{"formula": "orthorhombic HgCd2S3(110) slab", "sg": "Cmc21", "case": "outermost layer HgCdS2, subsurface Cd2S2, from the bulk band edges", "xc": "HSE06", "valence band maximum below the vacuum level [eV]": 6.38}